First-principles data

[r2SCAN] CaMg2PdPt [Cmcm, #63]: unit cell volume = 412.1 Å³, number of atoms in the cell = 20